At the r2SCAN+D3(BJ) level, CsPbI₃ in Pm3̄m, #221 shows a unit-cell volume of 248.5 Å³ and a number of atoms in the cell of 5.
At the DFT-PBEsol level, YSn₃ in I4/mmm, #139 shows a unit-cell volume (Z = 8) of 825.2 Å³ and a volume per atom of 25.79 Å³.